Computed values

Sr2Ag4ZnSn3 in P-4m2 | r²SCAN | imaginary part of the interband dielectric function at 3 eV 7.1 | imaginary part of the interband dielectric function at 5 eV 4.9
tetragonal Sr4LaTe5 in I4/mmm | r2SCAN+rVV10 | plasma frequency 2.04 eV | √⟨v_F²⟩ 5.24 ×10⁵ m/s | ρλ 64.4 ×10⁻¹⁶ Ω m² | min. plasma freq. 0.68 eV | highest plasma frequency ω_p in any direction 2.45 eV | resistivity × MFP along the best axis 45.3 ×10⁻¹⁶ Ω m²
cubic LiNi3C in Pm-3m | SevenNet-l3i5 (machine-learned potential) (remark: without LO-TO splitting) | maximum zone-center phonon frequency (no LO-TO splitting) 648 cm-1
trigonal MgRhAg in P3m1 | r²SCAN | Re ε_r at 633 nm wavelength -3.0 | dielectric loss factor ε″ at 633 nm wavelength 19